| Compound | Symmetry | Functional | Remark | Result |
|---|---|---|---|---|
| NaPuBe2H8 | P-3 | HSE06 | - | theoretical smallest direct band-gap energy E$_g$,dir 1.99 eV |
| hexagonal Dy$_3$CoAlS$_7$ | P6$_3$ | HSE06 | 4f levels left out | theoretical smallest direct band-gap energy E$_g$,dir 1.85 eV |
| Zn3BeO4 | Pmn21 | HSE06 | - | theoretical smallest direct band-gap energy E$_g$,dir 3.49 eV; theoretical band gap including spin-orbit coupling 3.49 eV |
| tetragonal Ba$_3$Sc$_2$F$_{12}$ | P4/mbm | HSE06 | - | theoretical smallest direct band-gap energy E$_g$,dir 8.61 eV; theoretical band gap including spin-orbit coupling 8.60 eV |
| orthorhombic Cs$_3$Cu$_2$Cl$_5$ | Pnma | HSE06 | - | theoretical smallest direct band-gap energy E$_g$,dir 4.10 eV; theoretical band gap including spin-orbit coupling 4.08 eV |
| monoclinic CuMnO$_2$ | - | HSE06+D3 | - | theoretical smallest direct band-gap energy E$_g$,dir 2.61 eV |
| BiSbO4 | P21/c | HSE06 | - | theoretical smallest direct band-gap energy E$_g$,dir 3.07 eV; theoretical band gap including spin-orbit coupling 2.83 eV; theoretical E$_g$^dir (with SOC) 2.83 eV |
| monoclinic LiBaBO$_3$ | P2$_1$/c | r²SCAN | - | theoretical smallest direct band-gap energy E$_g$,dir 5.05 eV |